Calculated properties

## amorphous HfSiO4, Ti on Hf's site, mean over sites
HSE06 hybrid DFT results
remark: this method failed its lab check; a learned potential made the glass
effective Hubbard correlation energy U of the defect in the -1 charge state: 1.78 eV